At the r2SCAN+rVV10 level, C13H11N3OS (space group P-1, triclinic) shows a hole effective mass at 9° from the b axis of 10 mₑ and a hole effective mass at 9 degrees from the direction perpendicular to the bc plane of 26 mₑ.

At the r2SCAN+U level, SrFeP2O7 (space group P21/c, monoclinic) shows a hole effective mass at 4 degrees from the direction perpendicular to the bc plane of 21 mₑ.

At the DFT-r2SCAN level, BiScO3 (space group P21/c, monoclinic) shows a m_h* (4° from c*) of 2.2 mₑ, a m_h* along b of 7.2 mₑ and a hole effective mass at 4° from the a axis of 17 mₑ.

At the r2SCAN+rVV10 level, NaBiSnS3 (space group P21/m, monoclinic) shows a hole eff. mass (2° from c) of 0.55 mₑ, a m_h* along b of 1.4 mₑ and a hole effective mass at 2 degrees from the direction perpendicular to the bc plane of 2.8 mₑ.

According to r2SCAN+U, CuFe2V3O12 (space group P-1, triclinic) has a hole effective mass at 9° from the b axis of 26 mₑ.

At the DFT-r2SCAN level, ZnSiP (space group C2/m, monoclinic) shows a m_h* along b of 0.17 mₑ, a hole effective mass along a direction 17° from [10−1] of 0.68 mₑ and a hole effective mass at 21 degrees from the direction perpendicular to the bc plane of 1.6 mₑ.

According to DFT-r2SCAN, Ca4Si2O7F2 (space group P21/c) has a hole effective mass at 7° from the a axis of 2.9 mₑ and a m_h* (7° from c*) of 19 mₑ.

According to r2SCAN+U, Mg2FeO3 (space group Cm, monoclinic) has a hole effective mass at 17° from the a axis of 7.4 mₑ and a m_h* (17° from c*) of 20 mₑ.

According to r2SCAN+rVV10, AgCuZrTe3 (space group C2/m, monoclinic) has a m_h* along b of 0.17 mₑ, an effective mass of holes in the [10−1] direction of 1.1 mₑ and a m_h* (20° from c*) of 1.6 mₑ.

At the r2SCAN+U+rVV10 level, SrIn2CrBr6 (space group P-1, triclinic) shows a m_h* (2° from c*) of 0.85 mₑ, a hole effective mass along a direction 3° from [110] of 9.0 mₑ and a hole effective mass along a direction 4° from [1−10] of 16 mₑ.

According to r2SCAN+rVV10, SrMg5Bi4 (space group P-3m1, trigonal) has a m* of holes parallel to the (001) plane of 0.90 mₑ and a c-axis hole effective mass of 0.12 mₑ.

At the DFT-r2SCAN level, Li4BiRhO6 (space group C2) shows a m_h* along b of 3.7 mₑ, a hole effective mass at 3° from the a axis of 4.5 mₑ and a m_h* (3° from c*) of 6.3 mₑ.